DFT results

r2SCAN+U gives a neutral Co vacancy in La2CoMnO6 [R-3] (Co-rich) a change in total magnetization of -1 μB.